| formula | space group | theory | result |
|---|---|---|---|
| MoWCs3N5 | R3c | HSE06 | calculated VBM–CBM gap 2.32 eV |
| Tb2O2S | P-3m1 | r2SCAN | ratio of bulk modulus to shear modulus 1.83; longitudinal speed of sound 5.42 km s⁻¹; S-wave velocity V_S 3.05 km s⁻¹; mean sound speed 3.39 km s⁻¹; T_Debye 396 K; minimum lattice thermal conductivity 0.98 W/mK |